{"formula": "BaSrSn", "sg": "No. 62", "xc": "HSE06 + SOC", "undoped Seebeck coefficient (a, 300 K) [μV/K]": 164, "undoped Seebeck coefficient (a, 600 K) [μV/K]": 85, "undoped Seebeck coefficient (a, 900 K) [μV/K]": 37, "undoped Seebeck coefficient (b, 300 K) [μV/K]": -253, "undoped Seebeck coefficient (b, 600 K) [μV/K]": -220, "undoped Seebeck coefficient (b, 900 K) [μV/K]": -188}
{"formula": "ZnCo2O4", "sg": "Fd-3m", "xc": "r²SCAN0", "remark": "the highest of several", "LO phonon at Γ [cm⁻¹]": 778}
{"formula": "rhombohedral RbDyS₂(10-11)/cubic Si(100) stack", "xc": "r²SCAN+rVV10 with HSE06 band edges", "remark": "4f levels left out", "valence offset (film less substrate) [eV]": -1.65, "conduction offset (film less substrate) [eV]": 0.369}
{"formula": "CrTiO₄(SO₄)", "sg": "No. 1", "xc": "HSE06", "calculated band gap [eV]": 3.1}
{"formula": "Ag₃MgCl₈", "sg": "No. 12", "xc": "r²SCAN+rVV10", "calculated band gap [eV]": 0.0}
{"formula": "Pt₂Sn₅", "sg": "No. 166", "xc": "r2SCAN", "elastic constant C33 [GPa]": 123.7, "elastic constant C44 [GPa]": 31.24, "Poisson's ratio (Hill average)": 0.346, "longitudinal speed of sound in a polycrystal [km/s]": 3.636, "transverse speed of sound in a polycrystal [km/s]": 1.766, "elastic Debye temperature [K]": 205.5}
{"formula": "anti-ThCr2Si2-type Gd₂BiO₂", "xc": "CHGNet 0.3.0 (machine-learned potential)", "volume [Å³ per atom]": 21}
{"formula": "hexagonal MnTe(0001) with a tetragonal TiAl₃(101) overlayer", "xc": "r²SCAN+rVV10", "shortest distance across [Å]": 2.60, "interface dipole [eV]": -0.81}
{"formula": "ScHfTi₂As₂", "sg": "No. 107", "xc": "r2SCAN", "mean Bader basin volume (Sc) [Å³]": 11.4, "mean Bader basin volume (Hf) [Å³]": 17.1, "mean Bader basin volume (Ti) [Å³]": 13.1, "mean Bader basin volume (As) [Å³]": 25.2}
{"formula": "RbAmO₂(CO₃)", "sg": "No. 194", "xc": "r2SCAN", "field gradient Vzz (Rb) [×10²¹ V/m²]": -0.29, "field gradient's asymmetry (Rb)": 0.79, "quadrupole coupling size (Rb) [MHz]": 0.952, "highest NQR line (Rb) [MHz]": 0.524, "field gradient Vzz (C) [×10²¹ V/m²]": 2.94, "field gradient's asymmetry (C)": 0.05}
{"formula": "V₄Ru₅Ga", "sg": "No. 123", "xc": "r2SCAN", "remark": "metallic, and in good metals electrons carry most of the heat", "bulk over shear modulus": 2.33, "longitudinal sound speed [km/s]": 6.40, "transverse sound speed [km/s]": 3.34, "mean sound speed [km/s]": 3.74, "Debye temperature [K]": 469, "minimum lattice thermal conductivity [W/(m K)]": 1.3}
{"formula": "Sn₄SeS₃", "sg": "No. 6", "xc": "r²SCAN + SOC", "remark": "The undoped crystal's own electrons and holes change the coefficient by 10 μV/K or more up to 10¹⁸ per cm³ at 900 K, and the second set's often at heavier doping and lower temperature too. Those values hang on the gap, and on giving electrons and holes the same relaxation time. r2SCAN usually makes a gap too narrow. HSE06 gives these bands a gap of 0.99 eV", "undoped conductivity over relaxation time (600 K) [×10¹⁸ per Ω m s]": 0.0016, "undoped conductivity over relaxation time (900 K) [×10¹⁸ per Ω m s]": 0.045}